DFT results

Cs$_{2}$CdV$_{2}$O$_{6}$Cl$_{2}$ (space group No. 8) | DFT-r2SCAN (remark: without LO-TO splitting) | highest optical phonon frequency at Γ: 995 cm-1
maghrebite (MgAl$_{2}$(AsO$_{4}$)$_{2}$(OH)$_{2}$·8H$_{2}$O) | DFT-r2SCAN | NN H–O separation: 0.97 Å | NN As–O separation: 1.68 Å | NN Al–O separation: 1.85 Å | NN Mg–O separation: 2.06 Å